{"formula": "hexagonal Ti5Si3", "case": "(0001) surface plane, half a layer of Ti termination above Ti3Si3", "xc": "r²SCAN", "outer atoms move out from slab middle (Ti) [Å]": -0.07}
{"formula": "Ca2V3O8", "sg": "C2/m", "case": "(100) surface, ending in Ca over 4 O", "xc": "r²SCAN+U", "outer atoms move out from slab middle (Ca) [Å]": -0.45}
{"formula": "holmium iron germanide HoFe2Ge2", "sg": "I4/mmm, no. 139", "case": "(103) surface plane, Fe termination above Ge", "xc": "r²SCAN", "outer atoms move out from slab middle (Fe) [Å]": -0.46}
{"formula": "antiperovskite Sr3BiN", "case": "(100) surface plane, half a layer of Sr2N termination above SrBi", "xc": "r²SCAN+rVV10", "outer atoms move out from slab middle (N) [Å]": -0.16}
{"formula": "Sc2O2(SeO3)", "sg": "P21/c, no. 14", "case": "(100) surface plane, O termination above Se", "xc": "r²SCAN", "outer atoms move out from slab middle (O) [Å]": -0.70}
{"formula": "barium cobalt oxide Ba5Co5O14", "sg": "C2, no. 5", "case": "(100) surface plane, Ba2CoO2 termination above O", "xc": "r²SCAN+U", "outer atoms move out from slab middle (O) [Å]": -0.14, "outer atoms move out from slab middle (Co) [Å]": -0.34}
{"formula": "Sr-Pd-In compound Sr5Pd2In", "sg": "I4/mcm, no. 140", "case": "(110) surface plane, half a layer of Sr4Pd2 termination above Pd", "xc": "r²SCAN", "outer atoms move out from slab middle (Sr) [Å]": -0.24, "outer atoms move out from slab middle (Pd) [Å]": -0.41}
{"formula": "YInO3", "sg": "Pnma", "case": "(001) surface, ending in 2 O over O", "xc": "r²SCAN", "outer atoms move out from slab middle (O) [Å]": -0.26}
{"formula": "scandium cobalt germanide ScCo6Ge6", "sg": "P-62m, no. 189", "case": "(0001) surface plane, half a layer of Ge termination above Ge", "xc": "r²SCAN", "outer atoms move out from slab middle (Ge) [Å]": -0.04}
{"formula": "CoPd2Se2", "sg": "Ibam", "case": "(101) surface, ending in Pd over Se", "xc": "r²SCAN", "outer atoms move out from slab middle (Pd) [Å]": -0.91}
{"formula": "Sc4BiS2", "sg": "Cmcm", "case": "(100) surface, ending in Sc4BiS2 over Sc4BiS2", "xc": "r²SCAN", "outer atoms move out from slab middle (Sc) [Å]": -0.23, "outer atoms move out from slab middle (Bi) [Å]": 0.31, "outer atoms move out from slab middle (S) [Å]": -0.03}
{"formula": "Sr3(BO3)2", "sg": "R-3c, no. 167", "case": "(01-12) surface plane, O termination above Sr", "xc": "r²SCAN", "outer atoms move out from slab middle (O) [Å]": -0.10}
{"formula": "magnesium tungsten oxide Mg2WO5", "sg": "Cmcm, no. 63", "case": "(010) surface plane, 2 O termination above 2 Mg", "xc": "r²SCAN", "outer atoms move out from slab middle (O) [Å]": 0.03}
{"formula": "rutile-type TaO2", "case": "(001) surface plane, half a layer of TaO2 termination above TaO2", "xc": "r²SCAN", "outer atoms move out from slab middle (Ta) [Å]": -0.26, "outer atoms move out from slab middle (O) [Å]": 0.00}
{"formula": "Ca4GeSe5", "sg": "I4", "case": "(100) surface, ending in half a plane of GeSe over CaSe", "xc": "r²SCAN+rVV10", "outer atoms move out from slab middle (Ge) [Å]": -0.23, "outer atoms move out from slab middle (Se) [Å]": 0.01}
{"formula": "CuInS2", "sg": "Pna21", "case": "(100) surface, ending in CuInS over S", "xc": "r²SCAN", "outer atoms move out from slab middle (Cu) [Å]": -0.59, "outer atoms move out from slab middle (In) [Å]": -0.65, "outer atoms move out from slab middle (S) [Å]": 0.01}
{"formula": "Ba4Pt", "sg": "P2/m", "case": "(10-1) surface, ending in Ba over Ba", "xc": "r²SCAN+rVV10", "outer atoms move out from slab middle (Ba) [Å]": 0.08}
{"formula": "cadmium aluminum oxide CdAl4O7", "sg": "C2/c, no. 15", "case": "(110) surface plane, O termination above Al", "xc": "r²SCAN", "outer atoms move out from slab middle (O) [Å]": 0.06}
{"formula": "β-Mg2V2O7", "case": "(010) surface plane, O termination above O, O and Mg2V", "xc": "r²SCAN", "outer atoms move out from slab middle (O) [Å]": 0.07}
{"formula": "Mg2Sn3O8", "sg": "P63mc", "case": "(21-30) surface, ending in O over half a plane of O and Sn2O2", "xc": "r²SCAN", "outer atoms move out from slab middle (O) [Å]": 0.04}
{"formula": "vanadium cobalt phosphide VCoP", "sg": "Pnma, no. 62", "case": "(100) surface plane, V termination above Co", "xc": "r²SCAN", "outer atoms move out from slab middle (V) [Å]": -0.16}